Calculated properties

PBEsol run on SiO2 in Ibam, orthorhombic, -3.6% axial strain along [100] at fixed cross-section finished: lowest optical phonon at the zone centre (negative if imaginary) = -35.52 cm⁻¹, mean electronic relative permittivity = 2.484, long-wavelength refractive index (mean over directions) = 1.576; vs experiment: unstrained SiO2 (amorphous): electronic permittivity = 2.13 (293 K, square of refractive index); unstrained SiO2 (α-cristobalite): refractive index = 1.484 (single value)
PET-OMat-S+D3(BJ) (machine-learned potential) run on Li2TeIBr5 in Cm, monoclinic, +2% axial strain along [100] at fixed cross-section finished: lowest optical phonon at the zone centre (negative if imaginary) = 55.20 cm⁻¹
HSE06 run on NbRu2Al in Fm-3m, +1.6% uniaxial strain along [001] finished: lowest optical phonon at the zone centre (negative if imaginary) = 203.4 cm⁻¹
r²SCAN run on Cs2RbTlCl4 in I4/mmm, +1% uniaxial strain along [001] finished: lowest optical phonon at the zone centre (negative if imaginary) = -49.65 cm⁻¹
PET-OMat-S (machine-learned potential) run on Na4Au2PSb in Amm2 finished: lowest optical phonon at the zone centre (negative if imaginary) = 34.92 cm⁻¹
PBE0+SOC run on CsCuSe (cesium copper selenide) in Cmcm, orthorhombic, -1.2% uniaxial strain parallel to [100] finished: lowest optical phonon at the zone centre (negative if imaginary) = 23.52 cm⁻¹
MACE-MPA-0+D3(BJ) (machine-learned potential) run on Ca2P2O7 in C2/m, monoclinic finished: lowest optical phonon at the zone centre (negative if imaginary) = 88.36 cm⁻¹
r²SCAN run on AgTlSe2 (silver thallium selenide) in R-3m, rhombohedral finished: lowest optical phonon at the zone centre (negative if imaginary) = 38.99 cm⁻¹